Computed values

Calculations on MnGeON in P4/nmm with r2SCAN+rVV10 yield an electrons per atom (filled shells, Mn 3d) of 5.2, a band centre from the Fermi level (filled shells, Mn 3d) of -3.01 eV, an electrons per atom (filled shells, Ge 4s) of 1.6, a band centre from the Fermi level (filled shells, Ge 4s) of -6.02 eV, an electrons per atom (filled shells, Ge 4p) of 1.3 and a band centre from the Fermi level (filled shells, Ge 4p) of -4.14 eV.

Calculations on HfTiMoCo in P4mm with TASK (remark: doubtful) yield a largest spin moment on one atom of 1.184 μB.

Calculations on Sr2NiCu3 in Fmmm with r²SCAN yield a field gradient Vzz (Ni) of 0.61 ×10²¹ V/m², a field gradient's asymmetry (Ni) of 0.12, a quadrupole coupling size (Ni) of 2.39 MHz and a highest NQR line (Ni) of 1.20 MHz.

Calculations on La2MgRh3P4 in P-4m2 with r²SCAN yield a wavelength (dip in reflectance) of 520 nm and a reflectance (dip in reflectance) of 35 %.

Calculations on neutral In on the P site (InP) (site 1 of 3) in Ga₅InP₆ in P4̄m2 (24-atom cell, from the pure elements) with r²SCAN yield a formation energy of 3.13 eV.

Calculations on Ni₆Mg₃Si₂ in Im3̄m with r²SCAN (remark: metallic, and in good metals electrons carry most of the heat) yield a bulk over shear modulus of 1.49, a longitudinal sound speed of 6.23 km/s, a transverse sound speed of 3.71 km/s, a mean sound speed of 4.10 km/s, a Debye temperature of 515 K and a minimum lattice thermal conductivity of 1.4 W/(m K).

Calculations on Ga₃InPd₄La₂ in P4̄m2 with r²SCAN yield an electrons per atom (filled shells, Ga 4p) of 2.1 and a band centre from the Fermi level (filled shells, Ga 4p) of -2.62 eV.

Calculations on C₆H₄BrNO₃ in P2₁/c (at 2 GPa) with r2SCAN+D3(BJ) (remark: doubtful) yield a hole mass (harmonic mean over directions) of 1.095 m_e.

Calculations on Fr2SeBr4Cl2 in I4/mmm with r2SCAN+rVV10 yield an energy above hull of 3 meV/atom, a density of 5.00 g/cm³ and a formation energy with spin-orbit coupling of -1.188 eV/atom.

With r²SCAN, we obtain for Ru₆Ta₅Ge in Immm a colour CIELAB (L*) of 79, a colour CIELAB (a*) of 0.00, a colour CIELAB (b*) of 1 and a colour CIELAB (C*) of 1.

Calculations on a Sr self-interstitial (Srᵢ) in rock-salt SrSe (in the growth that favours it most) with r2SCAN+rVV10 with HSE06 band edges (remark: further charges may be stable) yield a formation energy with Fermi level at valence band top (charge +2) of -0.99 eV and a formation energy with Fermi level at valence band top (charge +1) of 1.83 eV.

Calculations on CrIn₂BiO₆ in R3 with HSE06 yield a sizes of the largest moments within atomic spheres (Cr) of 2.50 μB.

With r2SCAN+rVV10, we obtain for the 155Gd Mössbauer spectrum of KGdAuSe3 in Cmcm an isomer shift against a source in SmPd3 (Gd) of 0.55 mm/s, a quadrupole coupling (Gd) of 2.54 mm/s, a field gradient Vzz (Gd) of 5.77 ×10²¹ V/m² and a field gradient's asymmetry (Gd) of 0.42.

With HSE06, we obtain for the Ca₂P₂Se₆(010) surface in P2₁/c (Se termination above Se and CaP, from the bulk band edges) a surface electron affinity of 3.32 eV.

With r2SCAN+U, we obtain for Rb2UBr4Cl2 in C2/m a sizes of spin moments (with spin-orbit coupling, U) of 1.77 μB and a net spin moment (with spin-orbit coupling) of 1.90 μB per formula unit.

Calculations on TeO2 on HfS2 with r2SCAN+rVV10 with HSE06 band edges yield an electron barrier from the lower sheet into the upper of 1.91 eV.